1. SrTlClBr2 [P21/m]: PET-OMAD-S (machine-learned potential) bulk modulus B_0 18 GPa
2. RbOCN [Ima2]: DFT-r2SCAN bulk modulus B_0 22 GPa
3. Nb2VC2 [C2/m]: DFT-r2SCAN bulk modulus B_0 235 GPa
4. WMo3 [Cm]: DFT-r2SCAN bulk modulus B_0 284 GPa
5. As2TeSe2 [Pmn21]: DFT-r2SCAN bulk modulus B_0 13 GPa
6. ZrCr3Al2C2 [P3m1]: DFT-HSE06 bulk modulus B_0 189 GPa
7. MgNb2S4 [Pnnm]: MACE-MPA-0 (machine-learned potential) bulk modulus B_0 89 GPa
8. ZnBe2O3 [I-4m2]: DFT-r2SCAN bulk modulus B_0 195 GPa
9. HfRhCuAl [F-43m]: HISS bulk modulus B_0 174 GPa
10. K2SbBr5 [C2]: MACE-MPA-0 (machine-learned potential) bulk modulus B_0 9 GPa
11. C12H8CdI2N2 [C2/c]: r2SCAN+rVV10 bulk modulus B_0 14 GPa
12. InTeI [P3m1]: r2SCAN+rVV10 bulk modulus B_0 19 GPa
13. K2CoS2 [Ibam]: r2SCAN+rVV10 bulk modulus B_0 32 GPa
14. C27H29NO6S [P1]: r2SCAN+rVV10 bulk modulus B_0 13 GPa
15. Y5Sn3 [P63/mcm]: DFT-r2SCAN bulk modulus B_0 66 GPa
16. Nb2CrB2 [P4/mbm]: DFT-r2SCAN bulk modulus B_0 268 GPa
17. BiBO3 [Pna21]: DFT-r2SCAN bulk modulus B_0 36 GPa
18. RbGeICl2 [Cm]: r2SCAN+rVV10 bulk modulus B_0 12 GPa
19. In4S3 [Pnnm]: r2SCAN+rVV10 bulk modulus B_0 36 GPa
20. Sr2Pd4CuGe3 [P-4m2]: DFT-r2SCAN bulk modulus B_0 96 GPa
21. GaNbO4 [P2/c]: vdW-DF2 bulk modulus B_0 175 GPa
22. B3As2Sb [P3m1]: DFT-PBEsol bulk modulus B_0 125 GPa
23. SbSiTe3 [R-3]: r2SCAN+rVV10 bulk modulus B_0 25 GPa
24. Nb4W3 [R-3m]: DFT-r2SCAN bulk modulus B_0 233 GPa